## KCuHg2Br6 in P1
r²SCAN+rVV10 results
distance to the convex hull: 52 meV atom⁻¹
E_coh per atom: 2.29 eV atom⁻¹
density ρ: 5.13 g/cm^3
formation energy E_f calculated with spin–orbit coupling (SOC): -0.748 eV atom⁻¹

## TlAgNpBr6 in P-31c
r²SCAN+rVV10 results
distance to the convex hull: 31 meV atom⁻¹
E_coh per atom: 3.36 eV atom⁻¹
density ρ: 5.45 g/cm^3
formation energy E_f calculated with spin–orbit coupling (SOC): -1.183 eV atom⁻¹

## Np(BF4)3 in P6_3/m
r²SCAN+U results
distance to the convex hull: 0.0 meV atom⁻¹
density ρ: 3.97 g/cm^3

## PrDyCrN4 in P21/m
DFT-r2SCAN results
remark: 4f levels left out
distance to the convex hull: 34 meV atom⁻¹
density ρ: 6.91 g/cm^3

## CsPbCuS2 in P2/c
r²SCAN+rVV10 results
distance to the convex hull: 59 meV atom⁻¹
E_coh per atom: 3.58 eV atom⁻¹
density ρ: 5.07 g/cm^3
formation energy E_f calculated with spin–orbit coupling (SOC): -0.707 eV atom⁻¹

## Rb2PuTe3 in C2/m
r²SCAN+rVV10 results
distance to the convex hull: 62 meV atom⁻¹
E_coh per atom: 3.40 eV atom⁻¹
density ρ: 5.48 g/cm^3
formation energy E_f calculated with spin–orbit coupling (SOC): -1.256 eV atom⁻¹

## NaSbSe2 in C2/c
r²SCAN+rVV10 results
distance to the convex hull: 0.0 meV atom⁻¹
E_coh per atom: 3.08 eV atom⁻¹
density ρ: 4.76 g/cm^3
formation energy E_f calculated with spin–orbit coupling (SOC): -0.746 eV atom⁻¹
observed: NaSbSe2 (β, NaCl type, high-temperature modification, Fm-3m): density = 4.68 g/cm³ (directly measured, not X-ray density)

## CdWF6 in C2/m
r²SCAN+U+rVV10 results
distance to the convex hull: 29 meV atom⁻¹
density ρ: 6.14 g/cm^3